Formula	Symmetry	Functional	Result
LaO₃Y	No. 73	r2SCAN meta-GGA	average phonon frequency of the La atoms 143 cm^-1; average phonon frequency of the Y atoms 189 cm^-1; average phonon frequency of the O atoms 361 cm^-1
Rb10SrSn12	I-43m	r2SCAN meta-GGA	average phonon frequency of the Rb atoms 60 cm^-1; average phonon frequency of the Sr atoms 118 cm^-1; average phonon frequency of the Sn atoms 91 cm^-1